DFT results

PBEsol+U+V (U and V by linear response) run on CoBa2F6 [I4/mmm] finished: PBEsol+U+V band gap = 5.65 eV